Calculated properties

## calcium tin chloride CaSnCl6 (No. 148)
LDA results
formation energy per atom: -1.76 eV per atom

## La-Au-Ga compound La2Au6Ga3 (No. 167)
r2SCAN results
volume per atom: 20.4 Å3/atom